{"formula": "Ba2 La1 Nb5 O15", "sg": "P4/mbm", "xc": "r2SCAN", "magnetization M [Bohr magnetons per atom]": 0.00}
{"formula": "Ce1 Os4 P12", "sg": "Im-3", "xc": "r2SCAN+D3", "remark": "in its own antiferromagnetic order", "magnetization M [Bohr magnetons per atom]": 0.00}
{"formula": "Co3 Ge2 Mg1", "sg": "P6/mmm", "xc": "r2SCAN", "magnetization M [Bohr magnetons per atom]": 0.00}
{"formula": "Au3 S3 Sb1", "sg": "R3c", "xc": "r2SCAN", "magnetization M [Bohr magnetons per atom]": 0.00}
{"formula": "SnTaN2", "sg": "P63/mmc", "xc": "r2SCAN", "remark": "the magnetic order is undecided", "magnetization M [Bohr magnetons per atom]": 0.13}
{"formula": "Ge1 Ir1 Ni2", "sg": "P4/mmm", "xc": "r2SCAN", "magnetization M [Bohr magnetons per atom]": 0.22}
{"formula": "Mg1 Sb2 Sc6", "sg": "P-62m", "xc": "r2SCAN", "magnetization M [Bohr magnetons per atom]": 0.00}
{"formula": "Ni5 Pd1", "sg": "P-62m", "xc": "PBEsol", "magnetization M [Bohr magnetons per atom]": 0.59}